First-principles data

1. Y4ScAg (space group P4/mmm): r²SCAN conventional cell volume 173.4 Å³, number of atoms in the cell 6
2. PbSn (space group R-3m): PBE conventional cell volume (hexagonal axes, 6 atoms) 180.7 Å³
3. L21 TbAu2In: SevenNet-l3i5 (machine-learned potential) conventional cell volume (Z = 4) 346.1 Å³, volume per atom 21.63 Å³
4. In3N2P (space group I-4m2): HSE06 conventional cell volume (12 atoms) 221.0 Å³
5. zirconium titanate (ZrTiO4) (space group Cmmm): LAK conventional cell volume 142.7 Å³, number of atoms in the cell 12
6. Mn3FeIr12 (space group Im-3m): PBEsol conventional cell volume (32 atoms) 430.1 Å³
7. YScAuGa (space group P-43m): PET-MAD-S 1.6 (machine-learned potential) conventional cell volume (16 atoms) 337.7 Å³
8. tantalum phosphide (TaP) (space group I41md): PET-OMAD-S (machine-learned potential) conventional cell volume 123.6 Å³, number of formula units Z 4, volume per atom 15.45 Å³
9. Mn5Ni (space group Amm2): PBEsol conventional cell volume 123.3 Å³, number of atoms in the cell 12
10. Sn4OS3 (space group Pmn21): r2SCAN+rVV10 conventional cell volume (Z = 2) 398.4 Å³
11. LuCuZn2Te4 (space group R3m): r2SCAN+rVV10 conventional cell volume (hexagonal axes, Z = 3) 674.9 Å³
12. NaBa2Cu3S5 (space group C2/m): vdW-DF2 conventional cell volume 1038 Å³, number of atoms in the cell 44